With r2SCAN, we obtain for Cd3STe2 [C2] a crystal density of 6.105 g cm⁻³, a mean distance to the closest neighbouring atom of 2.735 Å, a cell length a of 7.431 Å, a b-axis lattice constant of 4.513 Å, a lattice parameter c of 10.13 Å and a lattice parameter β (conventional cell) of 90.00 degrees.
Calculations on the (110) triclinic CaGe2O5 surface (terminated by 2 O over O, from the bulk band edges) with r2SCAN yield a surface electron affinity χ of 3.74 eV.
With r²SCAN+rVV10, we obtain for the (11-20) MgLa2MnO6 surface [R-3] (5.5-Å-thick slab) a magnetic moment of 0.30 μB/atom.
With r2SCAN, we obtain for SrVNiAs2 [I-4m2] an average volume per atom of 19.8 Å³ per atom.